DFT results

Within r2SCAN, the (100) surface of A15 Nb3Sn (Pm-3n) (ending in half a plane of Nb over Nb2Sn) is found to have a surface energy of 2.05 J/m2.

Within r2SCAN, a (100)-oriented orthorhombic Ru₆TiSi₅ surface (Cmmm) is found to have a surface energy of 1.87 J/m2.